{"formula": "NbPt6Ga", "sg": "P4/mmm, #123", "xc": "PBEsol", "unit cell volume (Z = 1) [Å³]": 120.7, "volume per atom [Å³]": 15.09}
{"formula": "hexagonal Pr2O3", "xc": "r²SCAN0", "unit cell volume (5 atoms) [Å³]": 79.05}
{"formula": "GdScP2", "sg": "R-3m", "xc": "r2SCAN", "unit cell volume (hexagonal axes) [Å³]": 254.3, "number of formula units Z": 3}
{"formula": "Li2IrIn", "sg": "F-43m, #216", "xc": "LDA", "unit cell volume [Å³]": 236.4, "number of atoms in the cell": 16}